First-principles data

Q: What does r2SCAN with HSE06 band edges give for Be(B) in Ca₃B₂N₄ (Pnnm, #58) (8h site at (0.24, 0.0, 0.26)) (remark: further charges may be stable)?
A: The luminescence band width at 300 K for capture of an electron by the defect with charge 0 is 0.54 eV.

Q: What does r2SCAN give for the Sr-Ag-Zn-Sn compound SrAgZn₂Sn (Imm2, #44)?
A: The density of states at the Fermi level with spin-orbit coupling is 0.37 per eV per atom.

Task: estimate the r2SCAN result for B-type erbium monosilicate (T = 600 K).
Answer: lattice thermal conductivity κL in the a direction 2.1 W/m-K, κL along b 2.1 W/m-K and κL,c 2.1 W/m-K

Task: estimate the r2SCAN result for 42.9Nb₂O₅-47.1HfO₂-10TeO₂ glass (mol%) (remark: a learned potential made the glass).
Answer: dielectric constant κ (static) 21.452

Task: estimate the rVV10 result for a neutral Se vacancy (site 2 of 3) in Hf2TaSe3Te3 (P3m1) (36-atom cell, from the pure elements).
Answer: formation energy E_f 3.86 eV

Task: estimate the LDA+SOC result for Sn₃Ge₃Pb₄ (R3m, #160).
Answer: density of states within about 0.2 eV of the Fermi energy 0.176 states/eV per atom

Q: What does G0W0 from r2SCAN give for GeSeS (P21/c)?
A: The calculated minimum direct gap minus fundamental gap from G0W0, excluding exciton binding is 0.22 eV.

Q: What does r2SCAN give for MoNiPt6 (P4/mmm)?
A: The density of states at the Fermi level with spin-orbit coupling is 0.89 per eV per atom.

Task: estimate the r2SCAN+rVV10 result for BaAu₂SnSe₄ (barium gold tin selenide) (C222₁, #20).
Answer: tin 5p occupation number per atom 2.0, selenium 4p occupation number per atom 4.7 and Se 4p-band center vs. VBM (occupied states) -2.97 eV

Q: What does r2SCAN+rVV10 give for P63/mmc NbSe2(0001) on F-43m SiC(110) (remark: this method failed a lab check: work of separation)?
A: The work of interfacial separation is 0.68 J/m^2.

Q: What does r2SCAN give for V2Re (I4/mmm)?
A: The enthalpy of formation is -0.39 eV per atom.

Task: estimate the r2SCAN result for Y6ZnSi2S14 (P3) (remark: without LO-TO splitting).
Answer: highest-frequency Γ mode without LO–TO splitting 563 cm^-1